Computed values

monoclinic Cl6CuOs [C2/m, #12] (calculated at 300 K) was studied in r2SCAN+rVV10, where its median free path (heat carriers) equals 20 nm, its median speed (heat carriers) equals 2.3 km/s and its median lifetime (heat carriers) equals 8.5 ps.